YMo$_2$Al$_4$ in I4/mmm, No. 139; DFT-r2SCAN; nearest neighbours (Al–Al) 2.61 Å; nearest neighbours (Mo–Mo) 2.67 Å; nearest neighbours (Y–Al) 2.91 Å
BaAlV2O8 in P-3m1; DFT-r2SCAN; mean field temperature 145 K; Curie Weiss temperature 145 K; magnon bandwidth 773 meV
Zr$_2$Pt$_6$B in Fm-3m, No. 225; DFT-PBEsol; density of states within about 0.2 eV of the Fermi level 1.112 states/eV per atom
tetragonal UPd5Al2 in I4/mmm, (100) face; DFT-r2SCAN; work function 4.16 eV
Ba7Ag(BO3)6 in P-1; DFT-r2SCAN; hole mass (at 3° from [101]) 1.7 m_e; hole mass (at 10° from [1−1−1]) 28 m_e
CsPrS$_2$ in R-3m, No. 166; r²SCAN+rVV10; isochoric specific heat at 298 K 0.281 J/(g K)
ZnN6 in C2; DFT-PBEsol; calculated band gap 3.40 eV
La2STeH2 in P-3m1, +2% uniaxial strain along [1-100]; DFT-PBEsol; energy relative to the unstrained cell 2.939 meV/atom; uniaxial stress, positive in tension 2.397 GPa
CoFeVO$_5$ in Pnma, No. 62; DFT-r2SCAN; calculated least direct gap 0.36 eV
Cd$_4$Te$_3$S in Pmn2$_1$, No. 31, point defect In$_\text{Cd}$, site 2a at 0 0.83 0.46; r²SCAN+rVV10 with HSE06 band edges; transition level above valence band (+1/0) 1.62 eV; transition level below conduction band (+1/0) 0.02 eV
InGeTe$_3$ in P-31m, No. 162; r²SCAN + spin-orbit coupling; valence spin splitting 0.00 meV; valence spin splitting coefficient α 0.00 eV Å; conduction spin splitting 0.00 meV; conduction spin splitting coefficient α 0.00 eV Å
Ca$_2$Pd$_3$P$_3$ in Immm, No. 71; DFT-r2SCAN; interband ε2 (3 eV) 8.6; interband ε2 (5 eV) 6.3